{"compound": "La3VO6", "space_group": "Cmc2_1", "system": "at 600 K", "method": "r2SCAN+U", "Λ_median of heat-carrying phonons [nm]": 16, "thermal-conductivity-weighted median phonon group velocity [km s⁻¹]": 2.6, "τ_median of heat-conducting phonons [ps]": 4.7}
{"compound": "Ba2PtHfO6", "space_group": "Fm-3m", "system": "at 600 K", "method": "r2SCAN", "Λ_median of heat-carrying phonons [nm]": 11, "thermal-conductivity-weighted median phonon group velocity [km s⁻¹]": 2.8, "τ_median of heat-conducting phonons [ps]": 5.1}
{"compound": "TiP2S8", "space_group": "P-4n2", "system": "at 600 K", "method": "r2SCAN+rVV10", "Λ_median of heat-carrying phonons [nm]": 13, "thermal-conductivity-weighted median phonon group velocity [km s⁻¹]": 1.8, "τ_median of heat-conducting phonons [ps]": 5.3}
{"compound": "digallium trisulfide (Ga2S3)", "space_group": "Cmc2_1", "system": "at 600 K", "method": "r2SCAN+rVV10", "Λ_median of heat-carrying phonons [nm]": 17, "thermal-conductivity-weighted median phonon group velocity [km s⁻¹]": 2.6, "τ_median of heat-conducting phonons [ps]": 5.5}
{"compound": "LaCr(PO4)2", "space_group": "P-3", "system": "at 300 K", "method": "r2SCAN+U", "Λ_median of heat-carrying phonons [nm]": 2.5, "thermal-conductivity-weighted median phonon group velocity [km s⁻¹]": 2.8, "τ_median of heat-conducting phonons [ps]": 0.92}
{"compound": "gamma-nickel", "system": "at 600 K", "method": "r2SCAN", "Λ_median of heat-carrying phonons [nm]": 8.5, "thermal-conductivity-weighted median phonon group velocity [km s⁻¹]": 2.7, "τ_median of heat-conducting phonons [ps]": 2.6}
{"compound": "Zn7P10", "space_group": "Fdd2", "system": "at 300 K", "method": "r2SCAN", "Λ_median of heat-carrying phonons [nm]": 68, "thermal-conductivity-weighted median phonon group velocity [km s⁻¹]": 3.2, "τ_median of heat-conducting phonons [ps]": 15}
{"compound": "LaMo3(BO3)4", "space_group": "R32", "system": "at 300 K", "method": "r2SCAN+U", "Λ_median of heat-carrying phonons [nm]": 8.1, "thermal-conductivity-weighted median phonon group velocity [km s⁻¹]": 2.5, "τ_median of heat-conducting phonons [ps]": 3.3}
{"compound": "CuMnCr4Se8", "space_group": "F-43m", "system": "at 600 K", "method": "r2SCAN", "Λ_median of heat-carrying phonons [nm]": 56, "thermal-conductivity-weighted median phonon group velocity [km s⁻¹]": 2.2, "τ_median of heat-conducting phonons [ps]": 15}
{"compound": "kagome FeSn", "space_group": "P6/mmm", "system": "at 300 K", "method": "r2SCAN", "Λ_median of heat-carrying phonons [nm]": 18, "thermal-conductivity-weighted median phonon group velocity [km s⁻¹]": 2.2, "τ_median of heat-conducting phonons [ps]": 8.8}
{"compound": "In2SiO5", "space_group": "Pnnm", "system": "at 600 K", "method": "r2SCAN", "Λ_median of heat-carrying phonons [nm]": 26, "thermal-conductivity-weighted median phonon group velocity [km s⁻¹]": 2.7, "τ_median of heat-conducting phonons [ps]": 8.0}
{"compound": "Ba2Ge", "space_group": "Pnma", "system": "at 600 K", "method": "r2SCAN", "Λ_median of heat-carrying phonons [nm]": 5.9, "thermal-conductivity-weighted median phonon group velocity [km s⁻¹]": 1.3, "τ_median of heat-conducting phonons [ps]": 4.3}